First-principles data

[r2SCAN] NiTc3 (space group P63/mmc, No. 194): net magnetic moment = 0.00 μB/formula unit
[r2SCAN] As4BeCdSi2 (space group I-4, No. 82): total spin moment = 0.00 μB per formula unit
[r2SCAN] F2H12Mg7 (space group P21/c, No. 14): total spin moment = 0.00 μB per formula unit
[r²SCAN+rVV10] NbSeTe (space group R3m, No. 160): total spin moment = 0.84 μB per formula unit
[r²SCAN+U] M-type hexaferrite BaFe12O19: magnetic moment per formula unit = 20.00 μB
[r²SCAN+D4] BiCl3Li4S2 (space group R-3m, No. 166): total magnetic moment per formula unit = 0.00 μB
[r²SCAN+rVV10] O3Rb2Sn2 (space group R-3m, No. 166): magnetic moment = 0.00 μB per formula unit
[r2SCAN] Tm5Ir4Ge10 (space group P4/mbm) (remark: 4f moments left out): magnetic moment = 0.00 μB/formula unit
[r2SCAN] FeMn4 (space group P213, No. 198): total spin moment = 0.00 μB per formula unit
[r2SCAN] L12 GaNi3: net moment = 1.0 μB/formula unit
[r2SCAN] Ca4SnSe4S (space group C2/m): magnetic moment = 0.00 μB/formula unit
[r²SCAN+rVV10] chalcopyrite CuInS2: total spin moment = 0.00 μB per formula unit
[HSE06] Cl3CrRb (space group C2/c, No. 15) (remark: not the ground state): net magnetic moment per f.u. = 4.0 Bohr magnetons
[r2SCAN] GeSc2Se (space group P4/nmm, No. 129): net moment = 0.00 μB/formula unit
[PBEsol] FePt (space group Pmma, No. 51): net magnetic moment = 0.00 μB/formula unit
[r2SCAN] Bi2O2Se (space group I4/mmm, No. 139): net moment = 0.00 μB/formula unit
[r2SCAN] FeGaMn6N2 (space group Fm-3m, No. 225): net moment = 0.00 μB/formula unit
[r2SCAN] Cl4CrNa2 (space group P21/c, No. 14): net moment per formula unit = 0.00 μB
[r²SCAN+rVV10] CuLiSe2 (space group P21/c, No. 14): total spin moment = 0.00 μB per formula unit
[r2SCAN] FeCo3NiAl3 (space group R-3m): total spin moment = 6.0 μB per formula unit
[r²SCAN+rVV10] F2Se3Zn4 (space group I41/amd, No. 141): net magnetic moment = 0.00 μB/formula unit
[r²SCAN+rVV10] B2CsPt2 (space group I4/mmm, No. 139): magnetic moment per formula unit = 0.00 μB
[PBE] Fe3O4 (space group F-43m, No. 216) (remark: another spin order may be lower): net magnetic moment = 8.99 μB per formula unit
[r²SCAN+U] Ba7F34Fe6Mn (space group C2/m, No. 12): total magnetic moment per formula unit = 5.00 μB
[r2SCAN] Hf6Hg3N4 (space group R-3m, No. 166): net moment per formula unit = 0.00 μB
[r²SCAN+rVV10] Au2Yb (space group I4/mmm, No. 139): net magnetic moment = 0.00 μB per formula unit
[r²SCAN+rVV10] CsAlS2 (space group C2/c): net moment = 0.00 μB/formula unit
[HSEsol] BiO4Ru (space group C2/c, No. 15): net magnetic moment = 0.00 μB per formula unit
[r2SCAN] Ba4RhAu2 (space group C2/m): net magnetic moment per f.u. = 0.27 Bohr magnetons
[HSE06] BaIn4Se7 (space group Pmn21, No. 31): total magnetic moment = 0.00 μB per formula unit
[r²SCAN+rVV10] AgCl8Hg3 (space group P-1, No. 2): total magnetic moment per formula unit = 0.00 μB
[PBEsol] CoIn2O6Si (space group R3, No. 146) (remark: another spin order may be lower): net magnetic moment = 3.0 μB per formula unit